{"formula": "BiMgF5", "sg": "Immm", "xc": "r2SCAN shifted to the HSE06 gap+SOC", "refractive index at 589 nm (along a)": 1.63, "refractive index at 589 nm (along b)": 1.59, "refractive index at 589 nm (along c)": 1.64}
{"formula": "CuScSnSe3", "sg": "P21/m", "xc": "r2SCAN shifted to the HSE06 gap", "refractive index at 589 nm (at 7° from a)": 3.65, "refractive index at 589 nm (along b)": 4.10, "refractive index at 589 nm (nearly perpendicular to the ab plane)": 4.37}
{"formula": "KMnCrSe3", "sg": "P21/m", "xc": "r2SCAN shifted to the HSE06 gap", "refractive index at 589 nm (at 21° from a)": 2.59, "refractive index at 589 nm (along b)": 3.09, "refractive index at 589 nm (at 43° from c)": 3.37}
{"formula": "La2GeAt2", "sg": "R-3m", "xc": "r2SCAN shifted to the HSE06 gap+SOC", "refractive index at 589 nm (across c)": 2.21, "refractive index at 589 nm (along c)": 2.92}
{"formula": "CaTcF6", "sg": "P312", "xc": "r2SCAN shifted to the HSE06 gap", "refractive index at 589 nm (across c)": 1.54, "refractive index at 589 nm (along c)": 1.56}
{"formula": "Li3Mg2IrO6", "sg": "C2/m", "xc": "r2SCAN shifted to the HSE06 gap", "refractive index at 589 nm (along b)": 0.12, "refractive index at 589 nm (along a)": 0.27, "refractive index at 589 nm (perpendicular to the ab plane)": 2.78}
{"formula": "Li2CeP2", "sg": "P-3m1", "xc": "r2SCAN shifted to the HSE06 gap", "refractive index at 589 nm (across c)": 4.82, "refractive index at 589 nm (along c)": 3.92}
{"formula": "LiIn4Cl5", "sg": "I4/m", "xc": "r2SCAN+rVV10 shifted to the HSE06 gap", "refractive index at 589 nm (across c)": 2.58, "refractive index at 589 nm (along c)": 2.62}